DFT results

Crystal & Space group & Method & Remark & Result \\
\hline
PbHOBr & P6₃mc, hexagonal & MACE-MPA-0 (machine-learned potential) & - & unit cell volume 168.7 Å³; number of atoms in the cell 8 \\
MnFeGe₂ & P4/mmm, tetragonal & r2SCAN meta-GGA & - & unit cell volume 56.72 Å³; number of formula units Z 1 \\
MoSn3Te8 & P3m1 & r2SCAN+rVV10 & doubtful: it relaxed to a cell whose proportions differ from the given one's by over 8% & unit cell volume (12 atoms) 369.2 Å³ \\
PtHgPb₄ & I422, tetragonal & revTPSS & - & unit cell volume (12 atoms) 305.2 Å³ \\
ordered In₀.₇₅Al₀.₂₅Se & P3m1, trigonal & PBE+D3(BJ) & - & unit cell volume (8 atoms) 223.3 Å³ \\
ZrTiAg & P4/nmm, tetragonal & HSE06 hybrid DFT & - & unit cell volume 114.9 Å³; number of atoms in the cell 6; volume per atom 19.15 Å³ \\
GaPO4 & C2221 & PET-OMAD-S+D3(BJ) (machine-learned potential) & - & unit cell volume (24 atoms) 318.2 Å³; volume per atom 13.26 Å³ \\
HfMoSn4 & F222 & r2SCAN meta-GGA & - & unit cell volume (Z = 8) 1083 Å³ \\
Ca4Ru6O19 & I23 & r2SCAN meta-GGA & - & unit cell volume 746.5 Å³; number of formula units Z 2; volume per atom 12.87 Å³ \\
BaAg3Ga & I4mm & MS1 & - & unit cell volume 239.3 Å³; number of atoms in the cell 10 \\
Rb₂KCu₃As₂ & R3̄m, rhombohedral & r2SCAN meta-GGA & - & unit cell volume (hexagonal axes, Z = 3) 639.5 Å³; volume per atom 26.65 Å³ \\
BaSnTi₂O₆ & Amm2, orthorhombic & SevenNet-l3i5 (machine-learned potential) & - & unit cell volume 269.1 Å³; number of formula units Z 2 \\
MgZrPd₂Ag₂In₂ & P4̄m2, tetragonal & r2SCAN meta-GGA & - & unit cell volume (Z = 1) 145.4 Å³ \\
SnGePb & P3m1, trigonal & vdW-DF3-opt2 & - & unit cell volume (Z = 4) 400.7 Å³ \\
MgZnHg₆SeSTe₆ & R3m, rhombohedral & MACE-MPA-0 (machine-learned potential) & - & unit cell volume (hexagonal axes) 1614 Å³; number of atoms in the cell 48 \\
MnPSe₃ & R3̄, rhombohedral & r2SCAN meta-GGA & - & unit cell volume (hexagonal axes, 30 atoms) 741.0 Å³ \\